Ti3NbC2N2 in P4mm, on the lattice of Ti3VC2N2; DFT-PBEsol; electrons' mean free path at 300 K: 5.211 nm